Calculated properties

| Compound | Space group | Method | Remark | Result |
|---|---|---|---|---|
| cubic PbTiO3(100) grown on cubic NaCl(100) | - | r2SCAN+rVV10 | - | W_sep 1.06 J/m^2; shortest distance across the interface 2.53 Å; interfacial dipole -0.307 eV |
| Pt3RhTa4 | C2/m | r2SCAN | - | C44 184 GPa; C55 130 GPa; C66 161 GPa; C15 5.8 GPa; C25 -33.9 GPa; C35 42.6 GPa |
| AuPt5Y2 | Pbam | r2SCAN | metallic, and in good metals electrons carry most of the heat | Pugh's ductility index (B/G) 2.40; P-wave velocity V_P 4.13 km/s; transverse sound velocity 2.14 km/s; Debye sound velocity v_D 2.39 km/s; θ_D 274 K; lower limit of lattice thermal conductivity 0.69 W/(m·K) |
| BiCs4Li2Sb | P-6m2 | HSE06 | - | computed energy band gap 1.01 eV |